{"compound": "TlIn2O6H3", "space_group": "Pmn2_1", "method": "QSGW with the vertex", "quasiparticle band gap from QSGW including vertex corrections [eV]": 3.80, "lowest direct QP bandgap (QSGW incl. vertex correction) [eV]": 3.88}